compound, symmetry, method, remark, net moment per formula unit [μB]
LaHgI5, Pm, r2SCAN+rVV10, -, 0.00
NdO, Fm-3m, PBE, other calculations of this phase find no net moment, 3.65
Ta3Fe3BP2, P-62m, r²SCAN, -, 0.00
DyAg2In, Fm-3m, TASK, other calculations of this phase find no net moment, 4.92
BaMn2PN, Cmcm, r²SCAN, -, 0.00
TaCo2Al, P4/mmm, r²SCAN, -, 2.0
Li3AlS3, C2/c, r2SCAN+rVV10, -, 0.00
GaOF, Pnma, r²SCAN, -, 0.00
K2FeF4, I4/mmm, HSE06, -, 0.00
Np2Ni21B6, Fm-3m, r²SCAN, the magnetic order is undecided, 4.80
FePb2, I4/mcm, PBEsol, -, 2.36
Ca2Pt8Si, Amm2, r²SCAN, -, 0.00
Rb2CrW5O18, Cmmm, r²SCAN, another spin order may be lower, 2.00
ScRu2Ga, P4/mmm, r²SCAN, the magnetic order is undecided, 0.35
BaLaMnO4, I4mm, r²SCAN, -, 4.00
Li5AuI6, P3m1, r2SCAN+rVV10, -, 0.00
Sc3Ag3CrSe8, R-3m, PBEsol, another spin order may be lower, 2.73
V3Be7Si2, R3m, r²SCAN, -, 0.00
Ba2Ti6O, P-3m1, PBEsol, -, 0.00
MnFe3Pt2Co2, Pmmm, r2SCAN+rVV10, another spin order may be lower, 17.43
antiperovskite Pr3InN, -, r²SCAN, 4f moments left out, 0.00
Ag2Cd(CO3)2, R-3, HSE06, -, 0.00
NaAgRuCl6, P312, r²SCAN, another spin order may be lower, 2.00
RbDy2Ag3Te5, Cmcm, r²SCAN, 4f moments left out, 0.00